Calculated properties

[r²SCAN] MoS2: monolayer MoS2 with 3 O added, structure 8e96b4: energy difference ΔE with respect to the starting configuration = -1.19 eV
[PBEsol] Si: silicon with 1 Cu, 1 Si and 2 H added, in charge state +1, structure 79ee6f: energy difference ΔE with respect to the starting configuration = -0.59 eV